Calculated properties

## ScPd6Ge [Amm2, #38]
DFT-r2SCAN results
volume of the conventional unit cell (16 atoms): 244.8 Å³

## AgCuGa2Se4 [I-4, #82]
B3LYP results
volume of the conventional unit cell (Z = 2): 398.1 Å³

## aluminum arsenide [Pa-3, #205]
MACE-MPA-0+D3(BJ) (machine-learned potential) results
volume of the conventional unit cell (Z = 8): 335.6 Å³

## NaAgZr2F11 [P-1, #2]
DFT-PBE results
volume of the conventional unit cell (Z = 1): 239.6 Å³
volume per atom: 15.97 Å³

## Ba2IrHgN [P4/mmm, #123]
DFT-r2SCAN results
volume of the conventional unit cell (5 atoms): 129.9 Å³

## Pt4Al [I4/m, #87]
DFT-PBEsol results
volume of the conventional unit cell (Z = 2): 148.0 Å³

## Hg2ZnSTe2 [P3m1, #156]
DFT-PBE results
volume of the conventional unit cell (6 atoms): 186.7 Å³
volume per atom: 31.12 Å³

## RbMn4Se8 [R-3m, #166]
DFT-r2SCAN results
volume of the conventional unit cell (hexagonal axes, Z = 3): 1153 Å³
volume per atom: 29.57 Å³

## MnFe2O5 [Pnnm]
r2SCAN+U results
volume of the conventional unit cell (Z = 4): 401.0 Å³
volume per atom: 12.53 Å³

## GaAs [P63/mmc]
PBE+D3(BJ) results
volume of the conventional unit cell: 75.98 Å³
number of atoms in the cell: 4
volume per atom: 19.00 Å³

## Mg2Ge3O8 [C2/m]
DFT-HSE06 results
volume of the conventional unit cell: 268.3 Å³
number of atoms in the cell: 26

## monoclinic LiVO3 [C2/c]
r2SCAN+U results
volume of the conventional unit cell: 464.8 Å³
number of atoms in the cell: 40